Simulation summary

r²SCAN+rVV10, from the optical spectrum gives NiTeZn (space group F-43m) an ωp,intra of 3.21 eV.